First-principles data

With DFT (r2SCAN), we obtain for Sr5InSi2 (I4/mcm) a mean Bader charge (Sr) of 1.25 e, a mean Bader charge (In) of -2.50 e and a mean Bader charge (Si) of -1.87 e.

With r²SCAN+U, we obtain for RaEu2NiO5 (Immm) a mean Bader charge (Ra) of 1.58 e, a mean Bader charge (Eu) of 2.01 e, a mean Bader charge (Ni) of 1.25 e and a mean Bader charge (O) of -1.37 e.

Calculations on CaGa2I8 (C2/m) with r²SCAN+rVV10 yield a mean Bader charge (Ca) of 1.52 e, a mean Bader charge (Ga) of 1.05 e and a mean Bader charge (I) of -0.45 e.

With r²SCAN+rVV10, we obtain for C10H12N2NiO6S2 (P-1) a mean Bader charge (N) of -1.32 e, a mean Bader charge (H) of 0.28 e, a mean Bader charge (Ni) of 1.36 e, a mean Bader charge (C) of 0.17 e, a mean Bader charge (O) of -1.32 e and a mean Bader charge (S) of 2.06 e.